DFT results

[DFT-r2SCAN] Sr₂Mg₄GaSn₃ (P4̄m2): perceptual lightness L* = 74, a* = -4, b* = -7, chroma in the CIE L*a*b* colour space = 8
[DFT-r2SCAN] La₂Au₄Zn₃Al (P4̄m2): perceptual lightness L* = 82, a* = 1, b* = 1, chroma in the CIE L*a*b* colour space = 2
[DFT-r2SCAN] YRuZn₂ (Pnma): perceptual lightness L* = 78, a* = 2, b* = 2, chroma in the CIE L*a*b* colour space = 3
[DFT-r2SCAN] SrZn₃In₉ (C2/m): perceptual lightness L* = 93, a* = 0.00, b* = -1, chroma in the CIE L*a*b* colour space = 1
[DFT-r2SCAN] Sc₂ZrNi₄Ge₂Si₂ (Immm): perceptual lightness L* = 76, a* = -3, b* = 3, chroma in the CIE L*a*b* colour space = 5
[DFT-r2SCAN] La8Au2Ga (C2/m): perceptual lightness L* = 85, a* = 0.00, b* = 2, chroma in the CIE L*a*b* colour space = 2
[DFT-r2SCAN] Hf₃Ta₃N (Fd3̄m): perceptual lightness L* = 77, a* = 2, b* = -1, chroma in the CIE L*a*b* colour space = 2
[DFT-r2SCAN] Mg2NiIr (Fm-3m): perceptual lightness L* = 82, a* = 3, b* = 4, chroma in the CIE L*a*b* colour space = 5